DFT results

crystal; space group; functional; computed energy band gap [eV]; expt.
Pd2Sn2SeS5; Cm; hybrid DFT (HSE06); 1.89; -
polar orthorhombic HfO2; #29; HISS; 6.96; HfO2 (monoclinic, P21/c): band gap = 5.7 eV
Ruddlesden-Popper Sr3Cr2O7; I4/mmm; hybrid DFT (HSE06); 2.25; -
monoclinic RbThSe2Cl; #11; hybrid DFT (HSE06); 3.25; -